With AM05, we obtain for orthorhombic Zr7HfN8O4 in Imm2, #44 a theoretical electronic band gap of 1.5 eV.

Calculations on Pd8As2P in C2/m with r²SCAN yield a free-carrier plasma energy without interband screening of 3.80 eV, a minimum Drude plasma frequency over polarization directions of 2.94 eV, a lowest volume plasmon energy Ep of 16.02 eV, a plasmonic quality factor −ε1/ε2 at 633 nm of 0.15, a solar absorptivity of the opaque material of 43 % and a daylight transmittance of a 10 nm film of 28 %.